Calculated properties

NaZnBN₂ (I4̄m2, No. 119) by DFT (r2SCAN) -> cell volume V (10 atoms) 141.2 Å³, volume per atom 14.12 Å³
CaPb₃₁Se₃₂ (Pm3̄m, No. 221) by r2SCAN+rVV10 -> conventional cell volume (Z = 1) 1847 Å³, volume per atom 28.86 Å³